DFT results

Formula & Symmetry & Functional & Result \\
\hline
KTl2CrCl6 & P21/c & r²SCAN+U+rVV10 & site-resolved magnetic moment (Cr) 2.73 Bohr magnetons \\
ZrV4Mn5 & P4/mmm & r2SCAN & site-resolved magnetic moment (Zr) -0.71 Bohr magnetons \\
cryolite-type Na3CuF6 & P21/c & r2SCAN & site-resolved magnetic moment (Cu) 1.22 Bohr magnetons \\
C12H16I3KMnO15 & P1 & r²SCAN+U+rVV10 & site-resolved magnetic moment (Mn) 4.28 Bohr magnetons \\
Cs2YUSe4 & P2/m & r²SCAN+rVV10 & site-resolved magnetic moment (U) 2.67 Bohr magnetons \\
CoMnAlO4 & P4122 & r²SCAN+U & site-resolved magnetic moment (Co) -2.50 Bohr magnetons; site-resolved magnetic moment (Mn) 3.36 Bohr magnetons \\
CaCm(PO4)2 & P-1 & r2SCAN & μCm 6.30 Bohr magnetons \\
Co4Ni15Pd & P4/mmm & r2SCAN & site-resolved magnetic moment (Pd) 0.24 Bohr magnetons \\
Na2U2ZrS6 & C2/m & r2SCAN & site-resolved magnetic moment (U) 2.39 Bohr magnetons; site-resolved magnetic moment (Zr) 0.25 Bohr magnetons \\
Y2CoGe & Amm2 & r2SCAN & site-resolved magnetic moment (Co) 1.61 Bohr magnetons \\
CmBr2Cl6 & P-1 & r²SCAN+rVV10 & μCm 6.51 Bohr magnetons \\
Na2NiGaO4 & P2/m & r²SCAN+U & site-resolved magnetic moment (Ni) 1.02 Bohr magnetons \\
cobaltarthurite (CoFe2(AsO4)2(OH)2·4H2O) & - & r²SCAN+U & site-resolved magnetic moment (Co) 2.62 Bohr magnetons \\
Li2Ce2As2O & I4/mmm & r2SCAN & site-resolved magnetic moment (Ce) 0.87 Bohr magnetons; site-resolved magnetic moment (As) -0.03 Bohr magnetons \\
Na3CaPu2S6 & C2/m & r2SCAN & site-resolved magnetic moment (Pu) 4.39 Bohr magnetons \\
V3MnFe2 & P4/mmm & r2SCAN & site-resolved magnetic moment (Mn) 2.96 Bohr magnetons; site-resolved magnetic moment (Fe) 2.65 Bohr magnetons \\
Hf3TaMn3Fe5 & P3m1 & r2SCAN & site-resolved magnetic moment (Ta) -0.81 Bohr magnetons; site-resolved magnetic moment (Mn) 2.35 Bohr magnetons \\
GaCrRhO6 & P42nm & r2SCAN & site-resolved magnetic moment (Cr) 1.51 Bohr magnetons; site-resolved magnetic moment (Rh) -0.63 Bohr magnetons \\
TaRuRhIn & F-43m & r2SCAN & site-resolved magnetic moment (Ta) 0.05 Bohr magnetons; site-resolved magnetic moment (Ru) 0.43 Bohr magnetons; site-resolved magnetic moment (Rh) 0.42 Bohr magnetons \\
Fe7InN2 & Fm-3m & r2SCAN & site-resolved magnetic moment (In) -0.11 Bohr magnetons; site-resolved magnetic moment (N) 0.06 Bohr magnetons \\
Na2CeSnI8 & P2/m & r²SCAN+rVV10 & site-resolved magnetic moment (Ce) 0.80 Bohr magnetons \\
BiCu3Mn4O12 & Im-3 & r²SCAN+U & site-resolved magnetic moment (Cu) -0.67 Bohr magnetons; site-resolved magnetic moment (Mn) 2.90 Bohr magnetons; site-resolved magnetic moment (O) -0.10 Bohr magnetons \\
K2PuCl4F2 & P-1 & r²SCAN+U & site-resolved magnetic moment (Pu) 3.47 Bohr magnetons \\
MgHfFe4 & F-43m & r2SCAN & site-resolved magnetic moment (Mg) -0.17 Bohr magnetons; site-resolved magnetic moment (Hf) -0.63 Bohr magnetons; site-resolved magnetic moment (Fe) 2.49 Bohr magnetons \\
Cs2RbPuF6 & Fm-3m & r2SCAN & site-resolved magnetic moment (Pu) 4.35 Bohr magnetons \\
Fe2Co5Si & Pbam & r2SCAN & site-resolved magnetic moment (Fe) 2.97 Bohr magnetons; site-resolved magnetic moment (Si) -0.08 Bohr magnetons \\
U3Pt3Sb4 & I-43d & r2SCAN & site-resolved magnetic moment (Pt) 0.00 Bohr magnetons \\
Ni5IrGe2 & Pbam & r2SCAN & site-resolved magnetic moment (Ir) 0.10 Bohr magnetons \\
PdGaTeO6 & C2/c & r2SCAN & site-resolved magnetic moment (Pd) 0.63 Bohr magnetons \\
Eu2Ru2O7 & Fd-3m & r2SCAN & site-resolved magnetic moment (Eu) 6.07 Bohr magnetons \\
Fe4CoRhSi2 & P-4m2 & r2SCAN & site-resolved magnetic moment (Co) 1.31 Bohr magnetons; site-resolved magnetic moment (Rh) 0.28 Bohr magnetons; site-resolved magnetic moment (Si) -0.06 Bohr magnetons \\
LaVF6 & Fm-3m & r²SCAN+U & site-resolved magnetic moment (V) 1.55 Bohr magnetons \\